Calculated properties

Ho2FeC4 [Ibam, No. 72] by r²SCAN → largest local spin moment inside an atomic sphere, neglecting 4f moments 0.53 μB